Calculated properties

| compound | space group | method | calculated band gap [eV] |
|---|---|---|---|
| monoclinic AgMnTe3 (silver manganese telluride) | C2/c, No. 15 | r2SCAN+rVV10 | 0.0 |
| CeEu2TaO6 | P21/c | HSE06 hybrid DFT | 2.1 |